Task: estimate the r²SCAN result for Li2GaBS4 in I-4.
Answer: cell volume (16 atoms) 278.9 Å³

Task: estimate the r2SCAN+D3(BJ)-ATM result for C<sub>10</sub>H<sub>2</sub>CuF<sub>12</sub>O<sub>4</sub> in P-1.
Answer: cell volume (29 atoms) 339.3 Å³

Task: estimate the r²SCAN result for ScN in P6<sub>3</sub>/mmc.
Answer: cell volume (Z = 4) 91.20 Å³ and volume per atom 11.40 Å³

Task: estimate the r²SCAN result for AuI in P6<sub>3</sub>mc.
Answer: cell volume 135.1 Å³ and number of atoms in the cell 4

Task: estimate the MACE-MPA-0+D3(BJ) (machine-learned potential) result for YBiO<sub>4</sub> in C2/c.
Answer: cell volume 323.7 Å³ and number of formula units Z 4

Q: What does r²SCAN give for Hg<sub>5</sub>ZnS<sub>4</sub>TeSe in Pm?
A: The cell volume is 323.3 Å³ and the number of atoms in the cell is 12.

Task: estimate the r2SCAN+U result for CsMnPuF6 in P312.
Answer: cell volume (9 atoms) 197.1 Å³

Q: What does r²SCAN give for La<sub>3</sub>MgIn<sub>2</sub> in P-3m1?
A: The cell volume (Z = 2) is 373.8 Å³.